DFT (LDA) run on NaAgS [P6_3/mmc, hexagonal] finished: cell volume = 113.1 Å³, number of formula units Z = 2
DFT-r2SCAN run on LaLi5 [F-43m, cubic] finished: cell volume (Z = 4) = 567.4 Å³
DFT-PBEsol run on Bi2RuAlO6 [R-3, rhombohedral] finished: cell volume (hexagonal axes, Z = 3) = 344.2 Å³, volume per atom = 11.47 Å³
DFT-PBEsol run on Ti3Nb [Pmmn, orthorhombic] finished: cell volume = 134.7 Å³, number of atoms in the cell = 8
r²SCAN+D3(BJ)-ATM run on YLuCu2Te4 [P2/m, monoclinic] finished: cell volume (8 atoms) = 218.3 Å³
r²SCAN+rVV10 run on V3SCl7 [P3m1, trigonal] finished: cell volume = 234.3 Å³, number of atoms in the cell = 11
PET-OMAD-S (machine-learned potential) run on SrPt2ZnGa [I-4m2] finished: cell volume (Z = 2) = 194.5 Å³
vdW-DF-cx run on IrNi2Cu2Al5 [P4mm, tetragonal] finished: cell volume = 126.4 Å³, number of formula units Z = 1, volume per atom = 12.64 Å³